Calculations on Sr4LaO(BO3)3 (Cm, no. 8) with DFT-r2SCAN yield a volume of 14.6 Å^3/atom.

With DFT-r2SCAN, we obtain for TaCoRhZn (F-43m, no. 216) an unsigned on-site spin magnetic moment (Co, w/ SOC) of 1.46 μ_B and an unsigned on-site spin magnetic moment (Rh, w/ SOC) of 0.15 μ_B.

Calculations on Zn2(BO3)(OH) (P21, no. 4) (at 300 K) with DFT-r2SCAN yield a c-axis lattice thermal conductivity of a single 100 nm grain of 1.9 W/(m·K).

With DFT-r2SCAN, we obtain for MgAg2ZnAl (P3m1, no. 156) a N_4d(EF) of Ag in states/(eV·Ag atom) of 0.036, a N_3d(EF) of Zn in states/(eV·Zn atom) of 0.006 and a N_3p(EF) of Al in states/(eV·Al atom) of 0.53.

With r²SCAN shifted to the HSE06 gap, we obtain for BaNbO2N (P4/mmm, no. 123) a static index of refraction (electronic only) of 2.91, an electronic contribution to the dielectric constant of 8.48, a refractive index at 589 nm of 3.08, a birefringence in the long-wavelength limit of 1.039, a Δn at 589 nm of 1.832 and a threshold energy for direct absorption of 1 per micrometer of 1.24 eV.

Calculations on Sr8As5Br (I-4) with r²SCAN+rVV10 yield an average net Bader charge per Sr atom of 1.39 e, an average net Bader charge per As atom of -2.03 e and an average net Bader charge per Br atom of -0.92 e.

With the Bethe-Salpeter equation (on r²SCAN's bands), we obtain for beta-Ge3N4 (P63/m, no. 176) a lowest singlet exciton binding energy from the Bethe–Salpeter equation of 0.175 eV, a splitting between the lowest singlet and the first non-dark singlet of 175 meV and an E(S1) − E(T1) of 19.3 meV.

Calculations on Rb2AsO3F (Pnma, no. 62) with r²SCAN shifted to the HSE06 gap yield a na(589 nm) of 1.53, an index of refraction along b at a wavelength of 589 nm of 1.58 and a refractive index along the c axis at 589 nm of 1.58.

Calculations on AuInGeSe2S2 (P-4, no. 81) (2 + 2 superlattice) with SevenNet-l3i5 (machine-learned potential) yield a ΔEf of -0.28 eV atom⁻¹.

Calculations on Mg2Al2Te4Se (P-3m1) (-0.5% uniaxial strain along [1-100]) with rVV10 yield a lowest Γ-point phonon frequency excluding acoustic modes (imaginary reported as negative) of 27.58 cm⁻¹.

Calculations on NaIn2BiI6 (R3, no. 146) with PET-MAD-S 1.6 (machine-learned potential) yield a single-crystal elastic constant C44 of 4.65 GPa, a Poisson's ratio (Voigt–Reuss–Hill average) of 0.394, a longitudinal wave velocity of the polycrystalline aggregate of 1.884 km s⁻¹, a polycrystalline transverse sound velocity of 0.787 km s⁻¹ and an elastic-constant Debye temperature TD of 75.39 K.

With DFT-r2SCAN, we obtain for Ag2As2O7 (C2/m, no. 12) a K/G of 2.63, a longitudinal acoustic velocity of 4.75 km s⁻¹, a shear sound velocity of 2.39 km s⁻¹, an average sound velocity of 2.68 km s⁻¹, a θD of 331 K and a lower limit of lattice thermal conductivity of 0.91 W/(m·K).

With r²SCAN+rVV10, we obtain for Tl12O5Se (C2/m, no. 12) a ΔEf of -0.61 eV atom⁻¹.

Calculations on C10H30N4NiO6 (P-1, no. 2) with r²SCAN+rVV10 yield a K0 of 15 GPa.

Calculations on In4Se3 (Pnnm, no. 58) with r²SCAN+rVV10 yield a dNN(In–Se) of 2.64 Å and a shortest In–In bond length of 2.77 Å.

With DFT-r2SCAN, we obtain for K2SnF6·H2O (Fddd) a principal EFG component Vzz at the Sn site of 4.32 ×10²¹ V/m², a (Vxx − Vyy)/Vzz at the Sn site of 0.36, a principal EFG component Vzz at the O site of -16.1 ×10²¹ V/m², a (Vxx − Vyy)/Vzz at the O site of 0.83, a magnitude of CQ(O) of 9.94 MHz and a position of the highest-frequency peak in the oxygen NQR spectrum of 2.70 MHz.

Calculations on Ba2BiPaS6 (C2/m) with r²SCAN+rVV10 yield an E_above_hull of 5 meV atom⁻¹, an atomisation energy per atom of 5.02 eV atom⁻¹, a mass per unit volume of 5.33 g/cm³ and a formation energy E_f calculated with spin–orbit coupling (SOC) of -1.753 eV atom⁻¹.

With DFT-r2SCAN, we obtain for Y4AlS3 (Cmmm, no. 65) a C11 of 148 GPa, a C12 of 22.7 GPa, a C13 of 79.0 GPa, a C22 of 175 GPa, a C23 of 23.3 GPa and a C33 of 138 GPa.

With DFT-r2SCAN, we obtain for LiVO3 (P21/c, no. 14) a BTE-calculated LTC along the a axis at 300 K using r2SCAN of 2.31 W/(m·K), a κ_lat,b (300 K, BTE, r2SCAN) of 1.37 W/(m·K), a κph ∥ c (300 K, BTE, r2SCAN) of 1.20 W/(m·K), a Λ50 at 300 K (phonon BTE, r2SCAN) of 2.9 nm, an isotropic average of the lattice thermal conductivity tensor at 300 K without isotopic disorder (phonon Boltzmann equation, r2SCAN meta-GGA) of 1.62 W/(m·K) and a four-phonon contribution to the total scattering rate of heat-carrying phonons at 300 K (BTE, r2SCAN) of 19.2 %.

Calculations on (NH4)2CrF6 (P-3m1, no. 164) with r²SCAN+U+rVV10 yield an E_above_hull of 60 meV atom⁻¹ and a mass per unit volume of 2.51 g/cm³.

With r²SCAN shifted to the HSE06 gap, we obtain for Gd3NSe3 (Pnma, no. 62) a static index of refraction (electronic only) of 2.67, an electronic contribution to the dielectric constant of 7.15, a refractive index at 589 nm of 2.95, a birefringence in the long-wavelength limit of 0.016, a Δn at 589 nm of 0.022 and a threshold energy for direct absorption of 1 per micrometer of 2.26 eV.

Calculations on TiNb3Mo (Cm, no. 8) with DFT-r2SCAN yield an ε1 at 633 nm of -5.0 and an imaginary part of the dielectric constant at a wavelength of 633 nm of 22.

With DFT-PBEsol, we obtain for Ag3SF2 (C2/m) a volume of 15.6 Å^3/atom.

With HISS, we obtain for MgSe (R3m, no. 160) (+1% uniaxial strain along [1-100]) a calculated minimum direct band gap of 4.060 eV. As measured, unstrained MgSe (zincblende, F-43m) has a band gap of 4.0 eV.

With v2-sregTM, we obtain for Ca2AuCu4As3 (P-4m2) (+1.2% biaxial strain in the (001) plane) an electronic density of states near the Fermi level (within about 0.2 eV) of 0.329 states/eV per atom.

Calculations on Pd2TiIn (Fm-3m, no. 225) with AM05 yield a ΔEf of -0.60 eV atom⁻¹.

With PET-OMAD-S (machine-learned potential), we obtain for ZrTi2AgN (P4/mmm, no. 123) (+2% uniaxial strain along [110]) a lowest Γ-point phonon frequency excluding acoustic modes (imaginary reported as negative) of 121.0 cm⁻¹.

Calculations on Ra2LaRuO6 (Fm-3m) with DFT-r2SCAN yield a conduction-band density-of-states effective mass of 1.4 mₑ, a conduction-band effective DOS at 300 K of 4.1e+19 per cm³, a separation between the lowest conduction band and the next one of the same spin of 0.45 eV, a hole effective mass of 2.9 mₑ, a hole density-of-states effective mass of 3.6 mₑ and an effective DOS Nv (T = 300 K) of 1.7e+20 per cm³.

With PET-OMat-S (machine-learned potential), we obtain for Sc4FeZn3 (P4/mmm, no. 123) a Hill-averaged shear modulus GH of 37.36 GPa, a Young's modulus (Voigt–Reuss–Hill average) of 96.31 GPa, a single-crystal elastic constant C11 of 119.8 GPa, a single-crystal elastic constant C12 of 48.24 GPa, a single-crystal elastic constant C13 of 62.77 GPa and a single-crystal elastic constant C33 of 97.84 GPa.

With PET-OMat-S (machine-learned potential), we obtain for Fe5S4 (I4/m, no. 87) a lowest Γ-point phonon frequency excluding acoustic modes (imaginary reported as negative) of 118.1 cm⁻¹.

With DFT-r2SCAN, we obtain for Y3Mg2Au3Zn (Amm2, no. 38) a D(EF) of 0.68 per eV per atom.

With DFT-r2SCAN, we obtain for SrIrO4 (Pbcm, no. 57) a calculated band gap with SOC of 0.12 eV.